DFT results

amorphous O0.6Al0.4, tellurium substituting for aluminum, site-averaged by DFT (r2SCAN) (remark: the same calculation in HSE06 failed its lab check; a learned potential made the glass) => (+3/+2) triple donor level above the valence band -0.10 eV, (+2/+1) double donor level above the valence band -0.39 eV, (+1/0) donor level above the valence band 2.82 eV, (+3/+1) transition level above the valence band -0.25 eV
CuAu-ordered AlGaN2, vacant nitrogen site by DD-RSH-CAM => (0/-1) acceptor level above the valence band 4.53 eV, (0/-1) acceptor level below the conduction band 0.27 eV
bismuth oxyiodate (Pca21), chlorine substituting for oxygen, Wyckoff site 4a, x = 0.15, y = 0.7, z = 0.23 by r²SCAN+rVV10 with HSE06 band edges => (+1/-1) transition level above the valence band 2.51 eV, (+1/-1) transition level below the conduction band 1.03 eV
magnesium imide (P6/m), manganese substituting for magnesium by hybrid DFT (HSE06) => (+2/+1) double donor level above the valence band 0.08 eV, (+2/+1) double donor level below the conduction band 3.43 eV, (+1/0) donor level above the valence band 1.11 eV, (+1/0) donor level below the conduction band 2.40 eV
Cu3NbS2Se2 (Cmm2), interstitial hydrogen by r²SCAN with HSE06 band edges => (+1/0) donor level above the valence band 1.25 eV, (+1/0) donor level below the conduction band 1.07 eV, (0/-1) acceptor level above the valence band 1.46 eV, (0/-1) acceptor level below the conduction band 0.86 eV
C7H10N2 (P21/c), vacant carbon site, crystallographic site 4e, x/a = 0.24, y/b = 0.66, z/c = 0.52 by r²SCAN+rVV10 with HSE06 band edges (remark: further charges may be stable; From another starting structure this defect rearranged the whole cell, so a lower form exists, its energies are upper limits, and its levels may be wrong) => (+1/0) donor level above the valence band 0.35 eV, (+1/0) donor level below the conduction band 3.95 eV
lanthanum diselenide (P21/c), arsenic substituting for selenium, crystallographic site 4e, x/a = 0.5, y/b = 0.68, z/c = 0.38 by r²SCAN+rVV10 with HSE06 band edges => (0/-1) acceptor level above the valence band 0.01 eV, (0/-1) acceptor level below the conduction band 0.67 eV
rock-salt BaS (Fm-3m), interstitial H by r²SCAN+rVV10 with HSE06 band edges => (+1/-1) transition level above the valence band 2.08 eV, (+1/-1) transition level below the conduction band 1.04 eV
KAgO (potassium silver oxide) (I4/mmm), nickel substituting for silver by hybrid DFT (HSE06) => (+1/0) donor level above the valence band 1.08 eV, (+1/0) donor level below the conduction band 1.86 eV
CaY2O4 (Cmcm), Y vacancy by hybrid DFT (HSE06) => (-2/-3) triple acceptor level above the valence band 1.51 eV, (-2/-3) triple acceptor level below the conduction band 3.22 eV
Cu10S13Te4 (Cm), nickel substituting for copper, Wyckoff site 2a, x = 0, y = 0, z = 0 by r²SCAN with HSE06 band edges (remark: further charges may be stable) => (0/-1) acceptor level above the valence band 0.92 eV, (0/-1) acceptor level below the conduction band 0.33 eV
NaHf2(AsO4)3 (R-3c), Pr on Na's site by hybrid DFT (HSE06) (remark: 4f levels left out) => (+2/0) transition level above the valence band 3.63 eV, (+2/0) transition level below the conduction band 2.57 eV, (0/-2) transition level above the valence band 4.26 eV, (0/-2) transition level below the conduction band 1.94 eV
Cu2InAlSe4 (copper indium aluminum selenide) (I-4), interstitial hydrogen by r²SCAN with HSE06 band edges => (+1/-1) transition level above the valence band 0.98 eV, (+1/-1) transition level below the conduction band 0.49 eV
AgAsMgO4 (I-4), silicon substituting for arsenic by hybrid DFT (HSE06) (remark: further charges may be stable) => (0/-1) acceptor level above the valence band 1.21 eV, (0/-1) acceptor level below the conduction band 2.31 eV
24R-silicon carbide (R3m), interstitial lithium by hybrid DFT (HSE06) => (+1/0) donor level above the valence band 2.54 eV, (+1/0) donor level below the conduction band 0.07 eV
RbIO4 (I41/a), interstitial H by hybrid DFT (HSE06) (remark: further charges may be stable) => (+1/-1) transition level above the valence band 2.87 eV, (+1/-1) transition level below the conduction band 1.70 eV